First-principles data

| Compound | Space group | System | Method | Remark | Result | experiment |
|---|---|---|---|---|---|---|
| TiSnO4 | Pbcn | - | HSE06 | - | computed smallest direct band-gap energy E$_g$,dir 4.32 eV; computed band gap in the presence of spin-orbit coupling 4.18 eV | - |
| monoclinic In$_4$SiS$_4$ | Cc | - | r2SCAN+rVV10 | - | average Bader volume per In atom 27.1 Å3; average Bader volume per Si atom 5.7 Å3; average Bader volume per S atom 28.6 Å3 | - |
| monoclinic CuMo$_2$SbO$_8$ | C2/c | - | r2SCAN | - | bulk modulus B 75 GPa | - |
| rhombohedral MgNiBr$_4$ | R$\bar{3}$m | - | r2SCAN+U+rVV10 shifted to the HSE06 gap | - | long-wavelength refractive index 1.95; ε$_∞$ 3.80; refractive index at 589 nm 2.00; Δn (long-wavelength limit) 0.059; 589 nm birefringence 0.071; Abbe no. 24 | - |
| rhombohedral CaCu$_4$As$_2$ | R$\bar{3}$m | - | HSE06 + spin-orbit coupling | - | intrinsic electrical conductivity divided by the relaxation time at 300 K 180 ×10¹⁸ per Ω m s; intrinsic electrical conductivity divided by the relaxation time at 600 K 180 ×10¹⁸ per Ω m s; intrinsic electrical conductivity divided by the relaxation time at 900 K 170 ×10¹⁸ per Ω m s | - |
| rhombohedral HgGeF$_6$ | R$\bar{3}$ | - | PBE0 | - | C$_{33}$ 45.40 GPa; C$_{44}$ 20.73 GPa; Poisson's ratio (Hill) 0.203; longitudinal sound velocity v$_l$ (polycrystalline) 2.463 km s⁻¹; shear sound speed (polycrystalline) 1.504 km s⁻¹; Θ$_D$ (elastic) 202.2 K | - |
| NbFeB2 | Pnma | - | PBEsol+DMFT at 600 K with a fixed double counting, paramagnetic | - | DMFT-calculated electronic gap of the paramagnet 0.0 eV; mass enhancement m*/m from DFT+DMFT 2.26; γ per formula unit (DMFT) 25.0 mJ/(mol K²); largest unscreened (instantaneous) local moment along one axis within DMFT 1.95 μB; largest long-lived local moment of the paramagnet along a single axis from dynamical mean-field theory 0.91 μB | - |
| MgPb3SnTe5 | R3m | R3m order with 7% unlike pairs | PBEsol | - | ΔH$_f$ -0.4 eV atom⁻¹ | - |
| orthorhombic Ag$_2$CoGeSe$_4$ | Pmn2$_1$ | up-down-up-down spin configuration | HSE06 | - | highest spin moment of any atom 2.393 μB | - |
| NpCl3 | P63/m | - | r2SCAN+rVV10 | - | total magnetic moment per atom 0.0 μ_B/atom | - |
| tetragonal Zr$_2$CrPd$_9$ | P4/mmm | - | r2SCAN | - | ΔH$_f$ -0.6 eV atom⁻¹ | - |
| cubic ZrVF$_6$ | Fm$\bar{3}$m | - | r2SCAN+U | - | ratio of bulk to shear moduli (K/G) 2.33; longitudinal sound velocity 6.41 km s⁻¹; sound velocity v$_T$ (shear mode) 3.35 km s⁻¹; average elastic wave velocity v$_m$ 3.74 km s⁻¹; Θ$_D$ 434 K; minimum phonon thermal conductivity 1.1 W/m-K | - |
| amorphous Sn69Zn16Ga15 oxide | - | - | r2SCAN+rVV10 | a learned potential made the glass | ρ 6.283 g/cm^3; elastic modulus 121.622 GPa; average coordination number of the cations 5.486; average bond length 2.039 Å; formation energy per atom (E$_{form}$) -1.760 eV atom⁻¹ | - |
| NaAlSe2 | I4/mcm | - | r2SCAN | - | C$_{11}$ 36.0 GPa; C$_{12}$ 33.5 GPa; C$_{13}$ 11.1 GPa; C$_{33}$ 117 GPa; C$_{44}$ 16.1 GPa; C$_{66}$ 18.2 GPa | - |
| orthorhombic Cd$_2$ClF$_3$ | Cmcm | - | r2SCAN | - | hole eff. mass (c direction) 1.7 m₀; hole effective mass along the a axis 2.5 m₀; b-axis hole mass m$_h$,b 5.0 m₀ | - |
| rhombohedral In$_2$Ga$_{17}$ | R$\bar{3}$m | - | r2SCAN | - | average Bader volume per In atom 22.2 Å3; average Bader volume per Ga atom 19.1 Å3 | - |
| CaC2-type barium carbide | - | - | BEEF-vdW, with its ensemble's spread | - | ΔH$_f$ -0.1 eV atom⁻¹ | formation enthalpy -18 kcal/mol (298 K) |
| Au2SbSe | R-3m | - | r2SCAN | - | CIELAB lightness 86; a* (CIELAB colour) -2; CIELAB b* 2; colour coordinate C* (CIELAB) 3 | - |
| orthorhombic La$_8$ZnIn$_3$ | Cmc2$_1$ | - | r2SCAN | - | number of electrons in occupied 5d states per La atom 2.3; occupied La 5d band center relative to the Fermi level -1.32 eV; number of electrons in occupied 4f states per La atom 0.1; occupied La 4f band center relative to the Fermi level -0.86 eV; number of electrons in occupied 3d states per Zn atom 9.9; occupied Zn 3d band center relative to the Fermi level -7.20 eV | - |
| trigonal ordered W$_{0.25}$Mo$_{0.75}$Se$_{0.5}$S$_{1.5}$ | P3m1 | - | r2SCAN+rVV10 and r2SCAN | - | mean longitudinal optical phonon energy 40 meV | - |
| MnBr4 | C2/c | - | r2SCAN | - | average manganese spin moment with its induced spin polarisation included 3.01 μB | - |
| cubic ordered ZnSe$_{0.875}$S$_{0.125}$ | F$\bar{4}$3m | self-trapped hole (STH) | r2SCAN | no self-trapped carrier was found | trapping energy E$_{trap}$ 0.00 eV | - |
| tetragonal K$_2$PI$_5$ | I4mm | - | r2SCAN+rVV10 | - | E$_{hull}$ 69 meV atom⁻¹; E$_{coh}$ 2.39 eV atom⁻¹; mass density 3.70 g/cm^3; formation energy E$_f$ calculated with spin–orbit coupling (SOC) -0.800 eV atom⁻¹ | - |
| triclinic Li$_2$CaUCl$_8$ | P$\bar{1}$ | - | r2SCAN+U shifted to the HSE06 gap | - | energy at which direct absorption first reaches 1 per micrometre 4.57 eV; computed energy difference ΔE (absorption onset minus band gap) 1.29 eV; energy at which direct absorption first reaches 10 per micrometre 4.96 eV; direct-transition absorption coefficient α(589 nm) 0.00 per μm; ideal solar cell efficiency for a 0.5 μm thick absorber with direct absorption only 0.2 % | - |